Simulation summary

triclinic Fr(H₂SeO₃)(HSeO₃) [P1]; r²SCAN; convex hull distance ΔE_hull: 0.0 meV per atom; ρ: 4.46 g/cm^3; formation energy with SOC: -1.087 eV per atom
monoclinic Mn(SCN)₂·4H₂O [P2₁/c]; r2SCAN+rVV10; convex hull distance ΔE_hull: 144 meV per atom; energy of cohesion: 4.11 eV per atom; ρ: 1.76 g/cm^3
monoclinic C₇H₉FO₂ [C2/c]; r2SCAN+rVV10; convex hull distance ΔE_hull: 242 meV per atom; energy of cohesion: 4.65 eV per atom; ρ: 1.44 g/cm^3
Fr2CuAmCl6 [Fm-3m]; r2SCAN+rVV10 (remark: One compound that might be among its lowest competing phases, Fr3Am5Cl18 (structure by analogy, space group P-6, with 26 atoms in its primitive cell), went uncalculated, so the energy above the hull may be too low); convex hull distance ΔE_hull: 1 meV per atom
orthorhombic Cu₂SiO₃ [Cmc2₁]; r²SCAN; convex hull distance ΔE_hull: 149 meV per atom; energy of cohesion: 5.11 eV per atom; ρ: 4.72 g/cm^3
hexagonal LaAuO₂ [P6₃/mmc]; r²SCAN; convex hull distance ΔE_hull: 62 meV per atom; energy of cohesion: 5.63 eV per atom; ρ: 7.88 g/cm^3; formation energy with SOC: -2.362 eV per atom
triclinic Cu₆Zn₃As₄S₁₂ [P1]; r²SCAN; convex hull distance ΔE_hull: 34 meV per atom; energy of cohesion: 3.42 eV per atom; ρ: 4.38 g/cm^3 [experimental value: Cu6Zn3As4S12 (nowackiite, R3): density = 4.3 g/cm³ (single crystal, calculated from cell, X-ray)]
C11H16Cl4 [P21]; r2SCAN+rVV10; convex hull distance ΔE_hull: 109 meV per atom; energy of cohesion: 4.29 eV per atom; ρ: 1.53 g/cm^3
rhombohedral FeSc₇Br₁₂ [R3̄]; r2SCAN+rVV10; convex hull distance ΔE_hull: 0.0 meV per atom; energy of cohesion: 4.25 eV per atom; ρ: 4.22 g/cm^3
rhombohedral RbNa₂CeBr₆ [R3]; r2SCAN+U; convex hull distance ΔE_hull: 33 meV per atom; ρ: 3.54 g/cm^3
rhombohedral K₄YAc₃O₈ [R3̄m]; r²SCAN; convex hull distance ΔE_hull: 30 meV per atom; energy of cohesion: 5.36 eV per atom; ρ: 5.73 g/cm^3; formation energy with SOC: -2.806 eV per atom
triclinic NbS₂Br₂ [P1̄]; r2SCAN+rVV10; convex hull distance ΔE_hull: 0.0 meV per atom; energy of cohesion: 4.19 eV per atom; ρ: 4.30 g/cm^3
trigonal ZnFeNpO₆ [P3̄1c]; r2SCAN+U; convex hull distance ΔE_hull: 159 meV per atom; ρ: 7.30 g/cm^3
tetragonal Al₂SnTe [I4̄2d]; r2SCAN+rVV10; convex hull distance ΔE_hull: 82 meV per atom; energy of cohesion: 3.50 eV per atom; ρ: 4.15 g/cm^3; formation energy with SOC: -0.135 eV per atom
triclinic C₁₄H₈N₆S₂ [P1̄]; r2SCAN+rVV10; convex hull distance ΔE_hull: 266 meV per atom; energy of cohesion: 5.27 eV per atom; ρ: 1.68 g/cm^3
cubic Rb₂LiBiF₆ [Fm3̄m]; r²SCAN; convex hull distance ΔE_hull: 39 meV per atom; energy of cohesion: 3.92 eV per atom; ρ: 5.11 g/cm^3; formation energy with SOC: -2.798 eV per atom